Simulation summary

Ca7 Mg4 O12 Sr1 in No. 156 was studied in revTPSS, where its unit cell volume equals 303.4 Å³, its number of formula units Z equals 1 and its volume per atom equals 12.64 Å³. Within r2SCAN+U, Li2 Mn3 O8 Sb1 in No. 2 is found to have a unit cell volume of 308.3 Å³, a number of atoms in the cell of 28 and a volume per atom of 11.01 Å³. Ga2 Mg1 N4 Si1 in No. 121 was studied in r2SCAN+rVV10, where its unit cell volume equals 174.2 Å³ and its number of atoms in the cell equals 16. Within DFT (LDA), SrZn2N2 in P-3m1 is found to have a unit cell volume (5 atoms) of 63.52 Å³.